First-principles data

Formula & Space group & Functional & Theoretical band gap [eV] & observed \\
\hline
triclinic vanadium pentoxide (V2O5) & P1 & r2SCAN+rVV10 & 1.62 & V2O5 (Pmmn): band gap = 2.23 eV \\